First-principles data

Calculations on intermetallic CaNiZnAl$_2$ [I4mm] with DFT (r2SCAN) yield a volume of the unit cell (10 atoms) of 178.9 Å³. With DFT (PBEsol), we obtain for LiCoPO4 [I-4] a cell volume of 165.2 Å³ and a number of formula units Z of 2.